Calculated properties

compound  symmetry  theory  result
SrPtGaAl2  I4mm  r²SCAN  unscreened Drude plasma energy 5.42 eV; lowest plasmon energy 13.41 eV; localised surface plasmon Q factor (−ε1/ε2) for 633 nm light 0.58; solar absorptance of an opaque sample 35 %; visible light transmittance of a 10 nm film 27 %; spectral width of the indefinite-permittivity range 0.00 eV
orthorhombic In₂RhCa  Cmcm, #63  r²SCAN  unscreened Drude plasma energy 4.74 eV; smallest principal value of unscreened ħω_p 3.40 eV; lowest plasmon energy 12.08 eV; localised surface plasmon Q factor (−ε1/ε2) for 633 nm light 0.36; solar absorptance of an opaque sample 39 %; visible light transmittance of a 10 nm film 36 %
hexagonal AuCu₆Ge₂  P6̄2m, #189  r²SCAN  unscreened Drude plasma energy 5.86 eV; smallest principal value of unscreened ħω_p 5.66 eV; lowest plasmon energy 13.82 eV; localised surface plasmon Q factor (−ε1/ε2) for 633 nm light 0.89; solar absorptance of an opaque sample 27 %; visible light transmittance of a 10 nm film 27 %
tetragonal In₈Ni₃Mg₄  P4̄m2, #115  r²SCAN  unscreened Drude plasma energy 5.85 eV; smallest principal value of unscreened ħω_p 4.91 eV; lowest plasmon energy 11.94 eV; localised surface plasmon Q factor (−ε1/ε2) for 633 nm light 1.1; solar absorptance of an opaque sample 21 %; visible light transmittance of a 10 nm film 21 %
orthorhombic HfNi₂Ge  Cmcm, #63  r²SCAN  unscreened Drude plasma energy 3.96 eV; smallest principal value of unscreened ħω_p 2.61 eV; lowest plasmon energy 18.33 eV; solar absorptance of an opaque sample 45 %; visible light transmittance of a 10 nm film 21 %; spectral width of the indefinite-permittivity range 0.00 eV
cubic Ni₆Mg₂C  Fm3̄m, #225  r²SCAN  unscreened Drude plasma energy 2.01 eV; lowest plasmon energy 14.56 eV; localised surface plasmon Q factor (−ε1/ε2) for 633 nm light 0.44; solar absorptance of an opaque sample 38 %; visible light transmittance of a 10 nm film 35 %; average interband contribution to Im(ε) in the 800–2500 nm range 62
orthorhombic RhRu₅Sc₆  Immm, #71  r²SCAN  unscreened Drude plasma energy 6.41 eV; smallest principal value of unscreened ħω_p 6.03 eV; lowest plasmon energy 11.05 eV; solar absorptance of an opaque sample 40 %; visible light transmittance of a 10 nm film 36 %; spectral width of the indefinite-permittivity range 0.00 eV
orthorhombic Al₃GaTi₂  Cmmm, #65  r²SCAN  unscreened Drude plasma energy 3.63 eV; smallest principal value of unscreened ħω_p 3.09 eV; lowest plasmon energy 16.45 eV; solar absorptance of an opaque sample 44 %; visible light transmittance of a 10 nm film 22 %; spectral width of the indefinite-permittivity range 0.00 eV
YMg3Au2  Pmc21  r²SCAN  unscreened Drude plasma energy 4.19 eV; smallest principal value of unscreened ħω_p 3.46 eV; lowest plasmon energy 10.72 eV; localised surface plasmon Q factor (−ε1/ε2) for 633 nm light 0.65; solar absorptance of an opaque sample 29 %; visible light transmittance of a 10 nm film 25 %
tetragonal Ga₂Pd₄NiMg  P4/mmm, #123  r²SCAN  unscreened Drude plasma energy 3.62 eV; smallest principal value of unscreened ħω_p 3.44 eV; lowest plasmon energy 15.20 eV; localised surface plasmon Q factor (−ε1/ε2) for 633 nm light 0.69; solar absorptance of an opaque sample 35 %; visible light transmittance of a 10 nm film 27 %
monoclinic In₂Ag₄La₃  C2/m, #12  r²SCAN  unscreened Drude plasma energy 3.28 eV; smallest principal value of unscreened ħω_p 2.74 eV; lowest plasmon energy 11.04 eV; localised surface plasmon Q factor (−ε1/ε2) for 633 nm light 0.60; solar absorptance of an opaque sample 39 %; visible light transmittance of a 10 nm film 36 %
orthorhombic InPt₄Ti  Cmcm, #63  r²SCAN  unscreened Drude plasma energy 3.23 eV; smallest principal value of unscreened ħω_p 2.69 eV; lowest plasmon energy 12.37 eV; solar absorptance of an opaque sample 40 %; visible light transmittance of a 10 nm film 13 %; spectral width of the indefinite-permittivity range 0.00 eV
tetragonal Pt₉Pd₂Ir  P4/mmm, #123  r²SCAN  unscreened Drude plasma energy 6.02 eV; smallest principal value of unscreened ħω_p 5.46 eV; localised surface plasmon Q factor (−ε1/ε2) for 633 nm light 1.1; solar absorptance of an opaque sample 19 %; visible light transmittance of a 10 nm film 16 %; spectral width of the indefinite-permittivity range 0.00 eV
hexagonal GaIr₃Zr₂  P6₃/mmc, #194  r²SCAN  unscreened Drude plasma energy 3.47 eV; smallest principal value of unscreened ħω_p 3.19 eV; lowest plasmon energy 17.91 eV; localised surface plasmon Q factor (−ε1/ε2) for 633 nm light 0.06; solar absorptance of an opaque sample 40 %; visible light transmittance of a 10 nm film 19 %
trigonal Tl₉Pd₁₃  P3̄m1, #164  r²SCAN  unscreened Drude plasma energy 3.29 eV; lowest plasmon energy 10.62 eV; localised surface plasmon Q factor (−ε1/ε2) for 633 nm light 0.48; solar absorptance of an opaque sample 35 %; visible light transmittance of a 10 nm film 30 %; spectral width of the indefinite-permittivity range 0.00 eV
orthorhombic Zn₈Au₂Ir  Immm, #71  r²SCAN  unscreened Drude plasma energy 5.57 eV; smallest principal value of unscreened ħω_p 4.11 eV; lowest plasmon energy 12.92 eV; localised surface plasmon Q factor (−ε1/ε2) for 633 nm light 0.51; solar absorptance of an opaque sample 33 %; visible light transmittance of a 10 nm film 26 %